First-principles data

Calculations on CsRb3I8 in Cm with vdW-DF3-opt2 yield a volume of the unit cell of 1213 Å³ and a number of formula units Z of 2.
With r²SCAN, we obtain for Cd4Sn4SeS5Te2 in I4mm a volume of the unit cell of 807.3 Å³ and a number of formula units Z of 2.
Calculations on SiO2 in P6322 with Tersoff (force field) yield a volume of the unit cell (12 atoms) of 198.0 Å³.
Calculations on W3VGeSi7 in I4mm with GGA-PBEsol yield a volume of the unit cell (24 atoms) of 322.0 Å³ and a volume per atom of 13.42 Å³.
With GGA-PBEsol, we obtain for PtSiGe in P4/mmm a volume of the unit cell (Z = 4) of 203.5 Å³ and a volume per atom of 16.96 Å³.
With LDA, we obtain for SnPbSi2Ge4 in Fmm2 a volume of the unit cell of 774.4 Å³ and a number of atoms in the cell of 32.
With MACE-MPA-0 (machine-learned potential), we obtain for GeSiO4 in I-4 a volume of the unit cell of 195.3 Å³, a number of formula units Z of 2 and a volume per atom of 16.27 Å³.
With SevenNet-l3i5+D3(BJ) (machine-learned potential), we obtain for H4MgCdO4 in C2/m a volume of the unit cell of 180.7 Å³ and a number of formula units Z of 2.
With GGA-PBEsol, we obtain for TiWSn4 in Fdd2 a volume of the unit cell of 996.9 Å³, a number of atoms in the cell of 48 and a volume per atom of 20.77 Å³.
Calculations on K2AgCu2Cl6 in C2/m with r2SCAN+U+rVV10 yield a volume of the unit cell (22 atoms) of 545.8 Å³ and a volume per atom of 24.81 Å³.
With r²SCAN, we obtain for CeNiGa2 in Cmmm a volume of the unit cell of 303.0 Å³ and a number of formula units Z of 4.
Calculations on NbW2ReS8 in Pmm2 with GFN1-xTB (tight binding) (remark: doubtful: it relaxed to a cell whose proportions differ from the given one's by over 8%) yield a volume of the unit cell of 197.7 Å³ and a number of atoms in the cell of 12.
With r²SCAN, we obtain for PaPuP2 in R-3m a volume of the unit cell (hexagonal axes, Z = 3) of 271.9 Å³.
Calculations on ScCu2AlO4 in P312 with GGA-PBEsol yield a volume of the unit cell (Z = 3) of 269.6 Å³ and a volume per atom of 11.23 Å³.
Calculations on HfNi2Si2 in I4/mmm with PET-MAD-S 1.6 (machine-learned potential) yield a volume of the unit cell (Z = 2) of 132.8 Å³.
With r2SCAN+rVV10, we obtain for SrSbO2Cl in Cmcm a volume of the unit cell of 368.2 Å³, a number of atoms in the cell of 20 and a volume per atom of 18.41 Å³.